[r2SCAN+U] CuRu2O6 (Pbcn): noncollinear stabilization energy relative to the most stable collinear configuration = 0.0 meV per magnetic atom, noncollinear stabilization energy with the crystal structure held fixed = 0.0 meV per magnetic atom, noncoplanar stabilization energy relative to the most stable coplanar or collinear spin configuration = 0.0 meV per magnetic atom, stabilisation energy of the lowest-energy order found (collinear or non-collinear) with respect to the candidate's own magnetic order = 0.0 meV per magnetic atom, net magnetic moment per magnetic atom with unconstrained spin directions = 0.00 Bohr magnetons, net magnetization μ₀M with unconstrained spin directions = 0.00 T